In3GaS4 in Pm; PBE+D3(BJ); volume of the conventional unit cell: 199.5 Å³; number of formula units Z: 1
Au2AsPSe8 in C2; AM05; unit-cell volume (24 atoms): 649.3 Å³; volume per atom: 27.05 Å³
GaAlY₂O₄S₂ in I4mm, No. 107; r2SCAN meta-GGA; unit cell volume: 300.0 Å³; number of formula units Z: 2
intermetallic FeAu₂Cu in P4/mmm, No. 123; r2SCAN+rVV10; volume of the unit cell (4 atoms): 58.45 Å³
manganese iron fluoride (MnFeF₆) in P1, No. 1; r2SCAN+U; cell volume V (32 atoms): 405.4 Å³
HgCu₂SiTe₂Se₂ in C2, No. 5; r2SCAN+rVV10; cell volume (Z = 2): 396.5 Å³
Co2RhSb3 in Pmn21; r2SCAN+rVV10; conventional cell volume (60 atoms): 1138 Å³; volume per atom: 18.97 Å³
intermetallic ZrPtNiGa in P6̄m2, No. 187; GGA-PBEsol; unit-cell volume: 125.1 Å³; number of atoms in the cell: 8